Calculated properties

EAM (force field) gives Ni₂CuPt₁₂ (I4/m) a unit cell volume of 423.8 Å³ and a number of formula units Z of 2.
GFN1-xTB (tight binding) gives Al₃GaAs₃Sb (Cm) a unit cell volume of 370.8 Å³ and a number of formula units Z of 2.
r²SCAN gives Nb2CoIrPd8 (P-4m2) a unit cell volume (Z = 1) of 188.1 Å³.
r²SCAN predicts that Sc3O4 (Cmcm) has a unit cell volume of 310.0 Å³ and a number of atoms in the cell of 28.
GFN1-xTB (tight binding) predicts that In6P4AsSb (P3m1) has a unit cell volume (12 atoms) of 334.4 Å³.
r²SCAN predicts that Chevrel-phase Mo₃Te₄ has a unit cell volume (hexagonal axes) of 1110 Å³ and a number of atoms in the cell of 42.
r²SCAN gives MgFeCuAs2 (P3m1) a unit cell volume (Z = 1) of 88.60 Å³.
r2SCAN+rVV10 gives AlO₂H (Cmc2₁) a unit cell volume of 126.7 Å³ and a number of atoms in the cell of 16.
LAK gives MgSiPAs (R3m) a unit cell volume (hexagonal axes, Z = 3) of 274.0 Å³.
GGA-PBE predicts that GaIn₃P₃As (Pmm2) has a unit cell volume of 207.1 Å³ and a number of atoms in the cell of 8.
GGA-PBEsol predicts that MoW₄Nb₅ (P4/mmm) has a unit cell volume of 164.5 Å³ and a number of formula units Z of 1.
GGA-PBEsol gives Al₂NiNb (Pmmn) a unit cell volume of 115.3 Å³ and a number of atoms in the cell of 8.
r²SCAN predicts that Ga₂Fe₆C (P4/mmm) has a unit cell volume (Z = 1) of 104.7 Å³.
revPBE predicts that Nb₃CuO₈ (P2₁/c) has a unit cell volume (Z = 4) of 589.4 Å³.
r²SCAN gives Y₃Ge₇ (C2/m) a unit cell volume (40 atoms) of 840.0 Å³.
r2SCAN+rVV10 predicts that AcPrS₃ (Pnma) has a unit cell volume of 518.8 Å³, a number of atoms in the cell of 20 and a volume per atom of 25.94 Å³.
PET-MAD-S 1.6+D3(BJ) (machine-learned potential) gives ZrHfS₆ (Pm) a unit cell volume of 164.6 Å³ and a number of formula units Z of 1.
r²SCAN gives SnLaPbF₇ (Cm) a unit cell volume (20 atoms) of 315.2 Å³.
DFT-LDA predicts that Cd₂Sn₂SSe₃ (Pm) has a unit cell volume (8 atoms) of 187.1 Å³ and a volume per atom of 23.39 Å³.
PBE+D3 predicts that orthorhombic PbBr₂ has a unit cell volume (Z = 4) of 365.0 Å³.
PBE+D3(BJ) gives ZnSrAsI (Pmm2) a unit cell volume (Z = 1) of 150.5 Å³ and a volume per atom of 37.63 Å³.
SevenNet-0 (machine-learned potential) gives Zr₂PbMgO₆ (Pmm2) a unit cell volume (Z = 1) of 149.2 Å³.
HSE predicts that YAu2As2 (P-3m1) has a unit cell volume (5 atoms) of 107.0 Å³.
GGA-PBE gives antifluorite Li₂Se (Fm-3m) a unit cell volume of 216.9 Å³, a number of atoms in the cell of 12 and a volume per atom of 18.08 Å³.
HSE gives ZnBa₃O₄ (Amm2) a unit cell volume of 355.0 Å³, a number of atoms in the cell of 16 and a volume per atom of 22.19 Å³.
SevenNet-0 (machine-learned potential) predicts that AlAuSiSe₄ (I-4) has a unit cell volume (Z = 2) of 349.3 Å³ and a volume per atom of 24.95 Å³.
PET-OMat-S (machine-learned potential) gives AlNi₂Pt₂Co₄Si₃ (Fmm2) a unit cell volume of 644.9 Å³ and a number of atoms in the cell of 48.
r2SCAN+rVV10 predicts that Rb2Pb2Se3 (I213) has a unit cell volume of 1075 Å³ and a number of atoms in the cell of 28.
EAM (force field) predicts that W2CoAg (Pmm2) has a unit cell volume (4 atoms) of 63.89 Å³ and a volume per atom of 15.97 Å³.
r²SCAN gives Au₃KSe₂ (P-3m1) a unit cell volume of 171.1 Å³ and a number of formula units Z of 1.
PET-OMat-S (machine-learned potential) predicts that Ag10CuAu3 (Pm) has a unit cell volume (Z = 1) of 244.3 Å³.
PET-OMat-S (machine-learned potential) predicts that PrFeSi2 (Cmcm) has a unit cell volume (16 atoms) of 281.6 Å³.